HSE06 with independent particles, at long wavelengths predicts that BaCdPF in P4/nmm (wavelength: 589) has a zero-frequency refractive index n(0) from HSE06 bands in the IPA of 2.56 and a static-limit birefringence Δn(0) at the HSE06 independent-particle level of 0.172.